| Formula | Symmetry | System | Method | Volume [Å³ per atom] |
|---|---|---|---|---|
| Na2CuCl4 | C2/m | - | r2SCAN+U | 23.8 |
| Mg2SnZnO4 | P2/m | at 8 GPa | r²SCAN | 10.8 |